Simulation summary

Calculations on Ga5P2As2Sb (space group Cm) with PET-OMAD-S+D3(BJ) (machine-learned potential) yield a volume of the unit cell (20 atoms) of 437.8 Å³.
Calculations on Ga₅Al₂ (space group P4/mbm) with r2SCAN yield a unit-cell volume of 243.5 Å³ and a number of atoms in the cell of 14.
With HSE06, we obtain for Cd₃Be₂STe₄ (space group Cm) a unit cell volume (Z = 2) of 550.3 Å³ and a volume per atom of 27.51 Å³.
With MACE-MPA-0 (machine-learned potential), we obtain for Cr₂O₃ (space group R-3c) a unit-cell volume (hexagonal axes, 30 atoms) of 307.6 Å³.
Calculations on SrMgO₂ (space group R-3m) with r2SCAN yield a unit-cell volume (hexagonal axes, Z = 3) of 156.4 Å³.
Calculations on Pb₂PdCl₆ (space group P2₁/c) with r2SCAN yield a cell volume V of 469.4 Å³ and a number of formula units Z of 2.
With LAK, we obtain for Lu (space group P6₃/mmc) a volume of the conventional unit cell (2 atoms) of 61.12 Å³.
With PBE, we obtain for TlReS₄ (space group I4₁/amd) a volume of the unit cell of 756.2 Å³ and a number of atoms in the cell of 24.
With r2SCAN+rVV10, we obtain for RbBiCdSe₃ (space group P2₁/m) a unit cell volume of 383.8 Å³ and a number of formula units Z of 2.
With r2SCAN, we obtain for NbNi₈ (space group I4/mmm) (remark: doubtful) a volume of the conventional unit cell of 201.0 Å³ and a number of atoms in the cell of 18.
With HSE06, we obtain for SrLiIn₂Sn (space group I4mm) a volume of the unit cell of 267.5 Å³ and a number of formula units Z of 2.
With r2SCAN, we obtain for Sc₆N (space group P-31m) a unit cell volume (Z = 1) of 148.6 Å³.
With AM05, we obtain for MgCd₃Te₄ (space group P-43m) a unit cell volume of 275.4 Å³ and a number of atoms in the cell of 8.
Calculations on CaSi4O9 (space group C2/m) with r2SCAN yield a cell volume of 728.6 Å³ and a number of atoms in the cell of 56.
With PBE, we obtain for Ga₂AsSb (space group P3m1) a volume of the unit cell (4 atoms) of 107.4 Å³.
With r2SCAN, we obtain for HfV₂C₂ (space group C2) a volume of the unit cell of 240.2 Å³ and a number of atoms in the cell of 20.
With r2SCAN, we obtain for RuRh2Be (space group P4/mmm) a conventional cell volume of 48.28 Å³ and a number of atoms in the cell of 4.
With PBEsol, we obtain for CdHgZn₂Te₂Se₂ (space group P2) a volume of the conventional unit cell of 224.3 Å³, a number of formula units Z of 1 and a volume per atom of 28.04 Å³.
Calculations on Hg₂ZnI₂Br₄ (space group C222) with r2SCAN+rVV10 yield a volume of the unit cell of 619.7 Å³ and a number of formula units Z of 2.
Calculations on TiNi₂Cu₂ (space group Immm) with r2SCAN yield a unit-cell volume (Z = 2) of 119.3 Å³.
With LDA, we obtain for CuAu-ordered InGaP₂ (space group P-4m2) a unit-cell volume of 89.02 Å³ and a number of formula units Z of 1.
Calculations on TiNbCo₆ (space group Fm-3m) with vdW-DF2 yield a conventional cell volume of 398.5 Å³ and a number of formula units Z of 4.
Calculations on Li₃BiFe₂O₆ (space group C2/m) with PBE+U yield a conventional cell volume (Z = 2) of 265.7 Å³.
Calculations on Pb3C2Ge (space group P3m1) with LDA yield a unit cell volume of 125.2 Å³ and a number of formula units Z of 1.
With vdW-DF-cx, we obtain for CuZn₂GaTe₄ (space group I-42m) a conventional cell volume of 447.2 Å³, a number of formula units Z of 2 and a volume per atom of 27.95 Å³.
With PET-MAD-S 1.6 (machine-learned potential), we obtain for BaGa₂Se₄ (space group Cccm) a cell volume (28 atoms) of 821.3 Å³.
Calculations on BiAlSn6O16 (space group C2/m) with r2SCAN yield a unit cell volume (48 atoms) of 570.7 Å³ and a volume per atom of 11.89 Å³.
Calculations on SrTiO₃ (space group R-3c) with HSE06 yield a unit cell volume (hexagonal axes) of 354.2 Å³, a number of atoms in the cell of 30 and a volume per atom of 11.81 Å³.
With WC, we obtain for CaLiPb (space group I4/mmm) a unit cell volume (12 atoms) of 321.4 Å³ and a volume per atom of 26.78 Å³.
Calculations on SrCu₄Ag (space group R3m) with PBEsol+D3(BJ) yield a volume of the unit cell (hexagonal axes) of 279.2 Å³ and a number of atoms in the cell of 18.
With HSE06, we obtain for CrAl₈ (space group I4/mmm) (remark: doubtful) a unit cell volume of 290.5 Å³ and a number of formula units Z of 2.
Calculations on NbWSi₄ (space group C2/m) with PET-MAD-S 1.6 (machine-learned potential) yield a unit cell volume (Z = 2) of 166.7 Å³.